Computed values

Q: What does r2SCAN give for NiTi3N (Cmcm)?
A: The cell volume is 253.4 Å³ and the number of atoms in the cell is 20.

Q: What does r2SCAN+U give for NiAsO3 (P1)?
A: The cell volume (Z = 2) is 104.7 Å³.

Task: estimate the r2SCAN result for MgCdHg8S8Se2 (C2).
Answer: unit cell volume 1055 Å³ and number of atoms in the cell 40

Task: estimate the r2SCAN+rVV10 result for C20H14ClNO4 (P-1).
Answer: conventional cell volume 789.6 Å³ and number of atoms in the cell 80